Simulation summary

r2SCAN meta-GGA run on Sc2TiPd5 in Pbam finished: ρ × λ (worst axis) = 21.2 ×10⁻¹⁶ Ω m²